| Compound | Symmetry | Method | Sr 4d PDOS at E_F (states/eV/Sr atom) | La 5d PDOS at E_F (states/eV/La atom) | La 4f PDOS at E_F (states/eV/La atom) | Y 4d PDOS at E_F (states/eV/Y atom) | Se 4p PDOS at E_F (states/eV/Se atom) |
|---|---|---|---|---|---|---|---|
| strontium lanthanum yttrium selenide (SrLa2YSe4) | P2/m | r2SCAN+rVV10 | 0.28 | 0.96 | 0.21 | 0.72 | 0.066 |